Calculated properties

Ca2PbCl6 (space group P-31m) was studied in HSE06+D3, where its cell volume (9 atoms) equals 268.9 Å³.